DFT-HSE06 gives TaV4Mo [Cmmm] a cell volume V (Z = 2) of 172.1 Å³.

SevenNet-0 (machine-learned potential) predicts that Sr4Ni4Sn2Si3Ge3 [Cm] has a cell volume V (32 atoms) of 661.3 Å³.